## Ba2CuNbO6 in Fm-3m, transition: Néel
r2SCAN linear response results
T_N^MFA (linear response): 309 K
θ_CW (linear response): -295 K
energy width of the spin-wave dispersion from a linear-response (LR) calculation: 95 meV
linear-response magnon speed: 65.5 km s⁻¹

## RbMn2Zn2As3 in P-4m2, transition: Néel
r2SCAN linear response, mean field results
T_N^MFA (linear response): 530 K

## Li2ReO3 in C2/c
r2SCAN linear response, mean field results
T_N^MFA (linear response): 1150 K

## KMn4AsS3 in Amm2, transition: Néel
PBE+U linear response, mean field results
T_N^MFA (linear response): 1091 K

## LiNi2FeO4 in I4/mmm, transition: Néel
r2SCAN linear response, mean field results
T_N^MFA (linear response): 647 K

## Tl2Mn2ThSe5 in C2/m, transition: Néel
r2SCAN linear response, mean field results
T_N^MFA (linear response): 285 K